First-principles data

orthorhombic CaSeO4 (calcium selenate) (space group Cmce, orthorhombic), at a temperature of 300 K
functional: r2SCAN
cutoff frequency for 50% of the phonon heat transport in 100 nm grains: 71 cm^-1
cutoff frequency for 90% of the phonon heat transport in 100 nm grains: 197 cm^-1

monoclinic CuCaBaF7 (space group P2_1/c, monoclinic)
functional: r2SCAN
elastic constant C11: 77.0 GPa
elastic constant C12: 50.6 GPa
elastic constant C13: 38.7 GPa
elastic constant C22: 91.5 GPa
elastic constant C23: 42.9 GPa
elastic constant C33: 107 GPa

rhombohedral BTe (space group R-3m, rhombohedral)
functional: r2SCAN+rVV10
G-modulus: 33.6 GPa
tensile modulus: 79.3 GPa
Poisson's ratio ν: 0.18
density: 5.54 g/cm³
hydrostatic bulk modulus: 27.0 GPa
universal elastic anisotropy index: 6.2

Cs4AgI3 (space group Cmmm)
functional: r2SCAN+SOC
valence-band spin splitting Δv: 0.00 meV
α (VB spin splitting): 0.00 eV Å
SOC-induced conduction-band spin splitting: 0.00 meV
conduction-band spin-splitting coefficient α: 0.00 eV Å

tetragonal RhHfCa (space group P4/nmm, tetragonal)
functional: r2SCAN
Fermi-level DOS including spin-orbit effects: 0.99 per eV per atom
spin-orbit-corrected cohesive energy E_coh: 5.00 eV atom⁻¹

rhombohedral HfCe3Rb4Se8 (space group R-3m, rhombohedral)
functional: r2SCAN+rVV10
atomic volume: 31.1 Å³ per atom

orthorhombic Ga6InCa (space group Pmm2, orthorhombic)
functional: r2SCAN
average QTAIM atomic volume of Ca: 14.9 Å3
average QTAIM atomic volume of In: 26.9 Å3
average QTAIM atomic volume of Ga: 20.5 Å3

hexagonal Al3NiNb3Ge2 (space group P-62m, hexagonal)
functional: r2SCAN
principal EFG component Vzz at the Nb site: -0.90 ×10²¹ V/m²
Nb quadrupolar asymmetry parameter ηQ: 0.27
magnitude of e²qQ/h at the Nb site: 7.00 MHz
highest NQR transition frequency for Nb: 1.16 MHz
principal EFG component Vzz at the Ni site: -0.39 ×10²¹ V/m²
Ni quadrupolar asymmetry parameter ηQ: 0.00

FeMgNa2F7 weberite
functional: r2SCAN+U shifted to the HSE06 gap
n∞: 1.42
electronic dielectric constant: 2.00
n at 589 nm: 1.43
Δn(λ → ∞): 0.011
birefringence (λ = 589 nm): 0.011
V-number: 56

orthorhombic PtRh2Mg3GdLa2 (space group Amm2, orthorhombic)
functional: r2SCAN
La quadrupolar asymmetry parameter ηQ: 0.92
magnitude of e²qQ/h at the La site: 16.7 MHz
highest NQR transition frequency for La: 3.24 MHz
principal EFG component Vzz at the Gd site: -3.53 ×10²¹ V/m²

monoclinic Al14Ca13 (space group C2/m, monoclinic), neutral calcium vacancy defect, 2a position, fractional coordinates 0, 0, 0, calcium-rich environment
functional: r2SCAN
E_form: 1.06 eV

hexagonal GaLiGe (space group P6_3mc, hexagonal)
functional: r2SCAN
average QTAIM atomic volume of Li: 3.7 Å3
average QTAIM atomic volume of Ga: 20.3 Å3
average QTAIM atomic volume of Ge: 27.2 Å3